Calculated properties

Crystal, Symmetry, Case, Functional, γ [mJ/(mol K²)]
IrCoAl2, P4/mmm, "(110) surface, 8.3 Å film", PBEsol+DMFT, 9.052